First-principles data

Nb4WMo in P-3m1
functional: optB86b-vdW
volume of the unit cell: 101.7 Å³
number of formula units Z: 1

K2MgSi2Ti in P-4m2
functional: r²SCAN
volume of the unit cell (Z = 1): 160.7 Å³